First-principles data

* CaMg5Pd6 (space group P2/m): r²SCAN Pd 4d orbital occupancy per atom 9.7, centroid of the occupied Pd 4d PDOS (EF = 0) -3.18 eV
* Zr2Se3Te (space group C2/m), 2D sheet, 2 layers: r2SCAN+D3(BJ) cleavage energy 0.36 J/m^2
* scheelite YNbO4, (001) surface, 5.4 Å film: HSE12 surface IP 8.67 eV
* MnFeGa12 (space group Pm): r²SCAN cohesive energy per atom 2.98 eV atom⁻¹, density 6.57 g/cm^3